Calculated properties

Formula & Symmetry & Theory & Remark & Result \\
\hline
WNi & P4/mmm & r2SCAN & - & total spin moment 0.00 μB per formula unit \\
Mg2Al2Se3S2 & P-3m1 & optB86b-vdW & - & net magnetic moment 0.00 μB/formula unit \\
SrAu2Ga2 & P4/nmm & r2SCAN & - & total magnetic moment 0.00 μB/formula unit \\
AsSe2S & P1 & r2SCAN & - & net moment 0.00 μB per formula unit \\
Hf16Ta2CdGa4C12Bi4 & P2/m & r2SCAN & - & total spin moment 0.00 μB per formula unit \\
Ce4Ge5Si2 & P2/m & r2SCAN & the magnetic order is undecided & total spin moment per formula unit 0.00 μB \\
Mn4Fe2GaGe & P-4m2 & r2SCAN & - & total spin moment per formula unit 2.4 μB \\
SnSiO3 & P2/c & PBEsol & - & total spin moment 0.00 μB/formula unit \\
Fe6CoGe & P4/mmm & r2SCAN & - & magnetic moment 17.75 μB/formula unit \\
PtRhCo2 & R-3m & r2SCAN & another spin order may be lower & net moment 4.96 μB/formula unit \\
Cd3Zn2Cl10 & R-3m & r²SCAN+rVV10 & - & total spin moment per formula unit 0.00 μB \\
K24Hg4BiAsTe10 & R3m & r²SCAN+rVV10 & - & net magnetic moment 0.00 μB/formula unit \\
SmCu2Ge2 & I4/mmm & rMS-RPBEl & not the ground state & magnetic moment 5.66 μB per formula unit \\
Fe2BeB2 & P4/mbm & PBE & - & total magnetic moment per formula unit 1.99 μB \\
Ca3Al & Cmcm & PBE & - & net magnetic moment per formula unit 0.00 μB \\
TlBa2TeO6 & Fm-3m & PBEsol & - & magnetic moment 0.00 μB/formula unit \\
NbMoMn3P5 & P21/m & r²SCAN+rVV10 & the magnetic order is undecided & magnetic moment per formula unit 0.00 μB \\
antiperovskite Sc3TlC & - & PBE & - & total spin moment per formula unit 0.00 μB \\
Sc3Zr3CoIn2 & P-62m & PBEsol & - & magnetic moment per formula unit 0.00 μB \\
Na2NiO2 & I4/mmm & WC & not the ground state & magnetic moment 2.0 μB/formula unit \\
NaFe2As2 & I4/mmm & r2SCAN & - & total magnetic moment per formula unit 0.00 μB \\
ZrOsP & P-62m & r2SCAN & - & magnetic moment 0.00 μB/formula unit \\
Rh2Co3CuNi2 & Fmm2 & PBE & another spin order may be lower & net magnetic moment 8.35 μB per formula unit \\
GdPd2In & Immm & HISS & another spin order may be lower & magnetic moment per formula unit 7.35 μB \\
β-Ca3Al2N4 & - & r2SCAN & - & magnetic moment 0.00 μB per formula unit \\
green phase BaTm2CuO5 & - & r²SCAN+D3 & in its own antiferromagnetic order; 4f moments left out & net moment per formula unit 0.00 μB \\
La4CoSn & F-43m & r2SCAN & the magnetic order is undecided & net magnetic moment per formula unit 0.25 μB \\
Cs4FeGe2O7 & P-1 & r2SCAN & another spin order may be lower & net moment 4.00 μB per formula unit \\
InGaS2 & Cmc21 & r²SCAN+rVV10 & - & net magnetic moment 0.00 μB per formula unit \\
NiRh4Zn2Ge & P4/mmm & r2SCAN & - & magnetic moment 2.28 μB per formula unit \\
TiSiO3 & C2/m & r²SCAN+U+rVV10 & the magnetic order is undecided & net magnetic moment 0.00 μB/formula unit \\
HfNF & P4/nmm & vdW-DF-cx & - & total spin moment 0.00 μB per formula unit \\